Calculated properties

ordered In0.5Ga0.5Te in P6_3mc, No. 186
functional: PBE+D4
volume of the unit cell (8 atoms): 262.1 Å³